Simulation summary

spinel manganese(II) chromite; r2SCAN+U; total spin moment: 1.00 μB per formula unit
CoAg (No. 38); PBEsol (remark: another spin order may be lower); total spin moment: 1.73 μB per formula unit
Mn3Fe7Co2Pd2 (P4mm); r2SCAN (remark: doubtful: the result may owe much to the strain of another method's geometry; another spin order may be lower); total spin moment: 32.39 μB per formula unit
Ta2Ni4P (No. 136); r2SCAN; total spin moment: 0.00 μB per formula unit
HoBeSiH (No. 129); r2SCAN (remark: 4f moments left out); total spin moment: 0.00 μB per formula unit
K3Sr2AmO6 (C2/m); r2SCAN; total spin moment: 4.00 μB per formula unit
La2CuFeO6 (No. 148); r2SCAN+U; total spin moment: 3.0 μB per formula unit
Mg2SeS (No. 59); r2SCAN; total spin moment: 0.00 μB per formula unit
Ba3IrO6 (No. 12); PBEsol (remark: other calculations of this phase find no net moment); total spin moment: 2.92 μB per formula unit
Th2Au2Al (No. 127); r2SCAN; total spin moment: 0.00 μB per formula unit
rocksalt chromium(III) nitride; PBEsol (remark: not the ground state); total spin moment: 1.87 μB per formula unit
vaterite-type gadolinium orthoborate (No. 15); r2SCAN (remark: the magnetic order is undecided); total spin moment: 0.00 μB per formula unit